{"formula": "MgRb3Cs3Cl8", "sg": "R-3m, #166", "xc": "r2SCAN+rVV10", "average volume per atom [Å^3/atom]": 38.0}
{"formula": "Zr3PdPt2ZnGa2", "sg": "Amm2", "xc": "r2SCAN", "spectral reflectance R(λ) at 450 nm [%]": 52, "spectral reflectance R(λ) at 550 nm [%]": 55, "spectral reflectance R(λ) at 633 nm [%]": 56, "spectral reflectance R(λ) at 650 nm [%]": 55}